DFT results

Sc3LaSe4O4 (C2)
functional: DFT-PBEsol
remark: doubtful: the cell and its end members may not have kept one structure
energy of mixing from ScSeO and LaSeO in the Cmce structure: 26.53 meV/atom